Na3HPo (Pm-3m) / DFT (r2SCAN) / average Na Bader charge 0.83 e / average H Bader charge -0.84 e / average Po Bader charge -1.63 e
Al0.75Ga0.25As/Ge on GaAs(110) / HSE06 + SOC / VBM of Al0.75Ga0.25As relative to Ge -1.092 eV / calculated energy gap of Al0.75Ga0.25As 1.954 eV / calculated energy gap of Ge 0.711 eV